Computed values

amorphous Ge<sub>43</sub>Se<sub>32</sub>Sb<sub>25</sub> was studied in r²SCAN+rVV10 (remark: a learned potential made the glass; its conductivities tend to be high), where its amorphous limit of thermal conductivity (Cahill–Pohl) at 300 K equals 0.38 W/mK, its Cahill minimum lattice thermal conductivity κ<sub>min</sub> at high temperature equals 0.39 W/mK, its v<sub>L</sub> equals 3.01 km s⁻¹ and its S-wave velocity equals 1.70 km s⁻¹.

amorphous Se<sub>53</sub>Sb<sub>29</sub>Te<sub>10</sub>Ge<sub>8</sub> was studied in r²SCAN+rVV10 (remark: a learned potential made the glass; its conductivities tend to be high), where its amorphous limit of thermal conductivity (Cahill–Pohl) at 300 K equals 0.25 W/mK, its Cahill minimum lattice thermal conductivity κ<sub>min</sub> at high temperature equals 0.26 W/mK, its v<sub>L</sub> equals 2.21 km s⁻¹ and its S-wave velocity equals 1.20 km s⁻¹.

an amorphous solid of 50.0% Se, 50.0% Te by atoms was studied in r²SCAN+rVV10 (remark: a learned potential made the glass; its conductivities tend to be high), where its amorphous limit of thermal conductivity (Cahill–Pohl) at 300 K equals 0.23 W/mK, its Cahill minimum lattice thermal conductivity κ<sub>min</sub> at high temperature equals 0.23 W/mK, its v<sub>L</sub> equals 2.08 km s⁻¹ and its S-wave velocity equals 1.10 km s⁻¹.

amorphous Y<sub>2</sub>O<sub>3</sub>-Ta<sub>2</sub>O<sub>5</sub>-TiO<sub>2</sub> (31.2 mol% Y<sub>2</sub>O<sub>3</sub> and 28.8 mol% Ta<sub>2</sub>O<sub>5</sub>, balance TiO<sub>2</sub>) was studied in r²SCAN+rVV10 (remark: a learned potential made the glass), where its amorphous limit of thermal conductivity (Cahill–Pohl) at 300 K equals 0.91 W/mK, its Cahill minimum lattice thermal conductivity κ<sub>min</sub> at high temperature equals 1.0 W/mK, its v<sub>L</sub> equals 4.92 km s⁻¹ and its S-wave velocity equals 2.53 km s⁻¹.

Within r²SCAN+rVV10, amorphous In<sub>2</sub>O<sub>3</sub>-GeO<sub>2</sub>-ZnO-Al<sub>2</sub>O<sub>3</sub> (32.6 mol% GeO<sub>2</sub>, 19.3 mol% ZnO and 8.9 mol% Al<sub>2</sub>O<sub>3</sub>, balance In<sub>2</sub>O<sub>3</sub>) (remark: a learned potential made the glass) is found to have an amorphous limit of thermal conductivity (Cahill–Pohl) at 300 K of 0.92 W/mK, a Cahill minimum lattice thermal conductivity κ<sub>min</sub> at high temperature of 1.0 W/mK, a v<sub>L</sub> of 5.05 km s⁻¹ and a S-wave velocity of 2.56 km s⁻¹.

Within r²SCAN+rVV10, amorphous La40Sr36Zr24 oxide (remark: a learned potential made the glass) is found to have an amorphous limit of thermal conductivity (Cahill–Pohl) at 300 K of 0.74 W/mK, a Cahill minimum lattice thermal conductivity κ<sub>min</sub> at high temperature of 0.80 W/mK, a v<sub>L</sub> of 4.64 km s⁻¹ and a S-wave velocity of 2.35 km s⁻¹.

Within r²SCAN+rVV10, amorphous Si<sub>0.35</sub>C<sub>0.11</sub>N<sub>0.33</sub>H<sub>0.21</sub> (2.278 g/cc) (remark: a learned potential made the glass) is found to have an amorphous limit of thermal conductivity (Cahill–Pohl) at 300 K of 1.5 W/mK, a Cahill minimum lattice thermal conductivity κ<sub>min</sub> at high temperature of 2.0 W/mK, a v<sub>L</sub> of 8.23 km s⁻¹ and a S-wave velocity of 4.98 km s⁻¹.

Within r²SCAN+rVV10, amorphous Hf<sub>0.77</sub>Si<sub>0.15</sub>Zr<sub>0.08</sub>O<sub>0.96</sub>N<sub>0.69</sub> (remark: a learned potential made the glass) is found to have an amorphous limit of thermal conductivity (Cahill–Pohl) at 300 K of 0.92 W/mK, a Cahill minimum lattice thermal conductivity κ<sub>min</sub> at high temperature of 1.0 W/mK, a v<sub>L</sub> of 4.84 km s⁻¹ and a S-wave velocity of 2.58 km s⁻¹.